r2SCAN meta-GGA gives ordered Ti₃In₀.₇₅Al₀.₂₅ (P4/mmm, No. 123) an aluminum electric field gradient (V_zz) of -0.20 ×10²¹ V/m², an aluminum electric field gradient (EFG) asymmetry parameter of 0.00, a magnitude of the Al quadrupole coupling constant of 0.710 MHz and a highest zero-field quadrupole resonance frequency of the Al nuclei of 0.213 MHz. r2SCAN meta-GGA gives RhIrGaAl (P4mm) an aluminum electric field gradient (V_zz) of 0.27 ×10²¹ V/m², an aluminum electric field gradient (EFG) asymmetry parameter of 0.00, a magnitude of the Al quadrupole coupling constant of 0.961 MHz and a highest zero-field quadrupole resonance frequency of the Al nuclei of 0.288 MHz. r2SCAN meta-GGA predicts that Ga₃Ru₄Sc₂ (C2/m, No. 12) has a scandium electric field gradient (V_zz) of 2.39 ×10²¹ V/m², a scandium electric field gradient (EFG) asymmetry parameter of 0.72, a magnitude of the Sc quadrupole coupling constant of 12.7 MHz and a highest zero-field quadrupole resonance frequency of the Sc nuclei of 2.57 MHz. r2SCAN meta-GGA predicts that Cs₂F₁₂Mg₃Sc (R3̄m, No. 166) has a cesium electric field gradient (V_zz) of -0.27 ×10²¹ V/m², a cesium electric field gradient (EFG) asymmetry parameter of 0.00, a magnitude of the Cs quadrupole coupling constant of 0.023 MHz, a highest zero-field quadrupole resonance frequency of the Cs nuclei of 0.005 MHz, a magnesium electric field gradient (V_zz) of 0.45 ×10²¹ V/m² and a magnesium electric field gradient (EFG) asymmetry parameter of 0.39. r²SCAN+rVV10 predicts that K2Cu2HgBr6 (C2/m) has a potassium electric field gradient (V_zz) of -0.66 ×10²¹ V/m², a potassium electric field gradient (EFG) asymmetry parameter of 0.32, a magnitude of the K quadrupole coupling constant of 0.957 MHz, a highest zero-field quadrupole resonance frequency of the K nuclei of 0.487 MHz, a copper electric field gradient (V_zz) of 9.45 ×10²¹ V/m² and a copper electric field gradient (EFG) asymmetry parameter of 0.07. r²SCAN+rVV10 predicts that C₆H₆IKO₄S (P2₁/c, No. 14) has a potassium electric field gradient (V_zz) of 1.29 ×10²¹ V/m², a potassium electric field gradient (EFG) asymmetry parameter of 0.91, a magnitude of the K quadrupole coupling constant of 1.89 MHz, a highest zero-field quadrupole resonance frequency of the K nuclei of 1.07 MHz, a sulfur electric field gradient (V_zz) of 0.41 ×10²¹ V/m² and a sulfur electric field gradient (EFG) asymmetry parameter of 0.94. r2SCAN meta-GGA gives Co₂InTi (P4/mmm, No. 123) a cobalt electric field gradient (V_zz) of -2.49 ×10²¹ V/m², a cobalt electric field gradient (EFG) asymmetry parameter of 0.00, a magnitude of the Co quadrupole coupling constant of 25.3 MHz, a highest zero-field quadrupole resonance frequency of the Co nuclei of 5.42 MHz, a titanium electric field gradient (V_zz) of 2.54 ×10²¹ V/m² and a titanium electric field gradient (EFG) asymmetry parameter of 0.00. r2SCAN meta-GGA gives AgAuZn (Imm2, No. 44) a silver electric field gradient (V_zz) of -2.05 ×10²¹ V/m², a silver electric field gradient (EFG) asymmetry parameter of 0.69, a zinc electric field gradient (V_zz) of 1.20 ×10²¹ V/m², a zinc electric field gradient (EFG) asymmetry parameter of 0.22, a magnitude of the Zn quadrupole coupling constant of 3.55 MHz and a highest zero-field quadrupole resonance frequency of the Zn nuclei of 1.05 MHz. r2SCAN meta-GGA predicts that Ge₆Ni₆Zr (P6/mmm, No. 191) has a zirconium electric field gradient (V_zz) of -4.96 ×10²¹ V/m², a zirconium electric field gradient (EFG) asymmetry parameter of 0.00, a magnitude of the Zr quadrupole coupling constant of 21.1 MHz, a highest zero-field quadrupole resonance frequency of the Zr nuclei of 6.33 MHz, a nickel electric field gradient (V_zz) of 2.46 ×10²¹ V/m² and a nickel electric field gradient (EFG) asymmetry parameter of 0.73. r2SCAN meta-GGA predicts that B₂Ru₅TiZr₂ (P4/mbm, No. 127) has a zirconium electric field gradient (V_zz) of 6.25 ×10²¹ V/m², a zirconium electric field gradient (EFG) asymmetry parameter of 0.43, a magnitude of the Zr quadrupole coupling constant of 26.6 MHz, a highest zero-field quadrupole resonance frequency of the Zr nuclei of 7.72 MHz, a titanium electric field gradient (V_zz) of -0.75 ×10²¹ V/m² and a titanium electric field gradient (EFG) asymmetry parameter of 0.00. r2SCAN meta-GGA gives Cs₃O₆Rb₂Re (C2/m, No. 12) a rubidium electric field gradient (V_zz) of 10.5 ×10²¹ V/m², a rubidium electric field gradient (EFG) asymmetry parameter of 0.09, a magnitude of the Rb quadrupole coupling constant of 33.7 MHz, a highest zero-field quadrupole resonance frequency of the Rb nuclei of 16.9 MHz, a rhenium electric field gradient (V_zz) of 4.38 ×10²¹ V/m² and a rhenium electric field gradient (EFG) asymmetry parameter of 0.07. r2SCAN meta-GGA predicts that CaRh₂Zn₄ (P4₂/mnm, No. 136) has a zinc electric field gradient (V_zz) of 4.98 ×10²¹ V/m², a zinc electric field gradient (EFG) asymmetry parameter of 0.37, a magnitude of the Zn quadrupole coupling constant of 14.7 MHz and a highest zero-field quadrupole resonance frequency of the Zn nuclei of 4.29 MHz. r2SCAN meta-GGA gives NbNi₂Pt₈ (C2/m, No. 12) a niobium electric field gradient (V_zz) of -1.55 ×10²¹ V/m², a niobium electric field gradient (EFG) asymmetry parameter of 0.44, a magnitude of the Nb quadrupole coupling constant of 12.0 MHz, a highest zero-field quadrupole resonance frequency of the Nb nuclei of 1.97 MHz, a nickel electric field gradient (V_zz) of -4.08 ×10²¹ V/m² and a nickel electric field gradient (EFG) asymmetry parameter of 0.54. r²SCAN+rVV10 predicts that C6H12PN3S (R3m) has a phosphorus electric field gradient (V_zz) of 1.10 ×10²¹ V/m², a phosphorus electric field gradient (EFG) asymmetry parameter of 0.00, a nitrogen electric field gradient (V_zz) of -10.6 ×10²¹ V/m², a nitrogen electric field gradient (EFG) asymmetry parameter of 0.16, a magnitude of the N quadrupole coupling constant of 5.26 MHz and a highest zero-field quadrupole resonance frequency of the N nuclei of 4.15 MHz. r2SCAN meta-GGA predicts that Cd₂O₈Sn₃ (C2/m, No. 12) has a cadmium electric field gradient (V_zz) of 5.61 ×10²¹ V/m² and a cadmium electric field gradient (EFG) asymmetry parameter of 0.97. r²SCAN+rVV10 predicts that Ca₆PtTe₂ (P6̄2m, No. 189) has a tellurium electric field gradient (V_zz) of -3.85 ×10²¹ V/m² and a tellurium electric field gradient (EFG) asymmetry parameter of 0.14. r2SCAN meta-GGA gives Ca₅Ni₂Sb (I4/mcm, No. 140) a nickel electric field gradient (V_zz) of -2.51 ×10²¹ V/m², a nickel electric field gradient (EFG) asymmetry parameter of 0.95, a magnitude of the Ni quadrupole coupling constant of 9.84 MHz, a highest zero-field quadrupole resonance frequency of the Ni nuclei of 5.61 MHz, an antimony electric field gradient (V_zz) of 4.66 ×10²¹ V/m² and an antimony electric field gradient (EFG) asymmetry parameter of 0.00. r2SCAN meta-GGA predicts that ZnAlAsSe (R3m) has a selenium electric field gradient (V_zz) of 2.62 ×10²¹ V/m² and a selenium electric field gradient (EFG) asymmetry parameter of 0.00. r2SCAN meta-GGA gives K₃S₆ScZr₂ (C2/m, No. 12) a scandium electric field gradient (V_zz) of -0.51 ×10²¹ V/m², a scandium electric field gradient (EFG) asymmetry parameter of 0.04, a magnitude of the Sc quadrupole coupling constant of 2.73 MHz, a highest zero-field quadrupole resonance frequency of the Sc nuclei of 0.584 MHz, a zirconium electric field gradient (V_zz) of -1.03 ×10²¹ V/m² and a zirconium electric field gradient (EFG) asymmetry parameter of 0.02. r2SCAN meta-GGA predicts that GaHfNV (P3̄m1, No. 164) has a hafnium electric field gradient (V_zz) of 6.52 ×10²¹ V/m², a hafnium electric field gradient (EFG) asymmetry parameter of 0.00, a magnitude of the Hf quadrupole coupling constant of 532 MHz, a highest zero-field quadrupole resonance frequency of the Hf nuclei of 114 MHz, a vanadium electric field gradient (V_zz) of 1.00 ×10²¹ V/m² and a vanadium electric field gradient (EFG) asymmetry parameter of 0.00. r²SCAN+U+rVV10 gives Br₆MnNa₂Pb (R3, No. 146) a lead electric field gradient (V_zz) of 1.70 ×10²¹ V/m², a lead electric field gradient (EFG) asymmetry parameter of 0.03, a manganese electric field gradient (V_zz) of 0.072 ×10²¹ V/m², a manganese electric field gradient (EFG) asymmetry parameter of 0.01, a magnitude of the Mn quadrupole coupling constant of 0.574 MHz and a highest zero-field quadrupole resonance frequency of the Mn nuclei of 0.172 MHz. r²SCAN+rVV10 gives As₃La₈S₄Se (R3̄m, No. 166) an arsenic electric field gradient (V_zz) of -0.93 ×10²¹ V/m², an arsenic electric field gradient (EFG) asymmetry parameter of 0.46, a magnitude of the As quadrupole coupling constant of 7.00 MHz, a highest zero-field quadrupole resonance frequency of the As nuclei of 3.63 MHz, a selenium electric field gradient (V_zz) of 1.54 ×10²¹ V/m² and a selenium electric field gradient (EFG) asymmetry parameter of 0.00. r2SCAN meta-GGA predicts that O₇SrTi₂Zn₂ (Imm2, No. 44) has a strontium electric field gradient (V_zz) of 3.59 ×10²¹ V/m², a strontium electric field gradient (EFG) asymmetry parameter of 0.21, a magnitude of the Sr quadrupole coupling constant of 26.5 MHz, a highest zero-field quadrupole resonance frequency of the Sr nuclei of 4.40 MHz, a zinc electric field gradient (V_zz) of -4.46 ×10²¹ V/m² and a zinc electric field gradient (EFG) asymmetry parameter of 0.84. r2SCAN meta-GGA gives Au₅Cs₇H₂ (Immm, No. 71) a hydrogen electric field gradient (V_zz) of 1.24 ×10²¹ V/m², a hydrogen electric field gradient (EFG) asymmetry parameter of 0.05, a magnitude of the H quadrupole coupling constant of 0.086 MHz and a highest zero-field quadrupole resonance frequency of the H nuclei of 0.066 MHz. r2SCAN meta-GGA gives AsLaNZn₂ (Cmcm, No. 63) a nitrogen electric field gradient (V_zz) of 3.89 ×10²¹ V/m², a nitrogen electric field gradient (EFG) asymmetry parameter of 0.00, a magnitude of the N quadrupole coupling constant of 1.92 MHz and a highest zero-field quadrupole resonance frequency of the N nuclei of 1.44 MHz. r2SCAN meta-GGA predicts that CoCuSi₂Zr (I4̄m2, No. 119) has a zirconium electric field gradient (V_zz) of 1.61 ×10²¹ V/m², a zirconium electric field gradient (EFG) asymmetry parameter of 0.00, a magnitude of the Zr quadrupole coupling constant of 6.84 MHz, a highest zero-field quadrupole resonance frequency of the Zr nuclei of 2.05 MHz, a cobalt electric field gradient (V_zz) of -2.52 ×10²¹ V/m² and a cobalt electric field gradient (EFG) asymmetry parameter of 0.00. r2SCAN meta-GGA gives Ce₂PdPt₂Sn₃Yb (Amm2, No. 38) a palladium electric field gradient (V_zz) of -1.33 ×10²¹ V/m², a magnitude of the Pd quadrupole coupling constant of 21.2 MHz and a highest zero-field quadrupole resonance frequency of the Pd nuclei of 5.99 MHz. r²SCAN+rVV10 predicts that I₈In₂U (C2/m, No. 12) has an indium electric field gradient (V_zz) of -16.9 ×10²¹ V/m², an indium electric field gradient (EFG) asymmetry parameter of 0.51, a magnitude of the In quadrupole coupling constant of 316 MHz and a highest zero-field quadrupole resonance frequency of the In nuclei of 51.6 MHz. r²SCAN+rVV10 gives C20H20MnN6O10 (P-1) a manganese electric field gradient (V_zz) of -5.93 ×10²¹ V/m², a manganese electric field gradient (EFG) asymmetry parameter of 0.28, a magnitude of the Mn quadrupole coupling constant of 47.3 MHz and a highest zero-field quadrupole resonance frequency of the Mn nuclei of 14.0 MHz. r2SCAN meta-GGA gives Ca₂Ni₄Sb₃Sn (P4̄m2, No. 115) a calcium electric field gradient (V_zz) of 0.68 ×10²¹ V/m², a calcium electric field gradient (EFG) asymmetry parameter of 0.62, a magnitude of the Ca quadrupole coupling constant of 0.666 MHz, a highest zero-field quadrupole resonance frequency of the Ca nuclei of 0.137 MHz, a tin electric field gradient (V_zz) of -16.4 ×10²¹ V/m² and a tin electric field gradient (EFG) asymmetry parameter of 0.00. r2SCAN meta-GGA predicts that CP₃Sc₈Te₄ (R3̄m, No. 166) has a carbon electric field gradient (V_zz) of 0.06 ×10²¹ V/m², a carbon electric field gradient (EFG) asymmetry parameter of 0.00, a phosphorus electric field gradient (V_zz) of -0.45 ×10²¹ V/m² and a phosphorus electric field gradient (EFG) asymmetry parameter of 0.91. r2SCAN meta-GGA predicts that Hf3Ru3GeAs2 (P-62m) has an arsenic electric field gradient (V_zz) of -2.96 ×10²¹ V/m², an arsenic electric field gradient (EFG) asymmetry parameter of 0.00, a magnitude of the As quadrupole coupling constant of 22.3 MHz and a highest zero-field quadrupole resonance frequency of the As nuclei of 11.1 MHz.